DFT results

CeSiBO₅ (P3₁) by r2SCAN+U (remark: without LO-TO splitting) → top optical phonon 1142 cm⁻¹
Y₂GeTe₄ (C2/m) by r2SCAN+rVV10 → net moment 0.00 μB per atom
CdIn4P4S (R3m) by DD-r2SCANH with spin-orbit coupling → excess of the least direct gap over the band gap by DD-r2SCANH 0.00 eV
Ag₂CuZnF₆ (P2₁/c) by r2SCAN shifted to the HSE06 gap → refractive index at 589 nm (at 48° from c) 1.65, refractive index at 589 nm (at 26° from b) 1.69, refractive index at 589 nm (at 30° from a) 1.70
Ga₂VPO₈ (P4̄), 1/1 superlattice by GGA-PBEsol → elastic Debye temperature 256.4 K
tetragonal Pt₃Al (P4/mbm), Pb_Al, 1-in-8 replacement by HSE → density of states within about 0.4 eV of the Fermi level 0.426 states/eV per atom
TaRuNiAl (F4̄3m) by GGA-PBEsol → lowest optical phonon at the zone centre (negative if imaginary) 147.8 cm⁻¹
CsAuPSeS₂ (C2/m) by r²SCAN → r2SCAN gap without the coupling 1.79 eV
C3H9AlCl2OSi (P21/c) by r2SCAN+rVV10 → electrons per atom (filled shells, Al 3p) 0.7, band centre from the valence band top (filled shells, Al 3p) -2.79 eV, electrons per atom (filled shells, H 1s) 0.8, band centre from the valence band top (filled shells, H 1s) -4.76 eV, electrons per atom (filled shells, Si 3p) 1.6, band centre from the valence band top (filled shells, Si 3p) -3.74 eV
CaAu₂Zn₃ (C2/m) by r²SCAN → reflectance (450 nm) 70 %, reflectance (550 nm) 73 %, reflectance (633 nm) 77 %, reflectance (650 nm) 77 %
Cs₂Te₅ (C2/m) by WC → hole mass (harmonic mean over directions) 0.418 m_e
NiAgCu₂(112̄0) surface (R3̄m), 5.2-Å-thick slab by DFT-LDA → work function 4.35 eV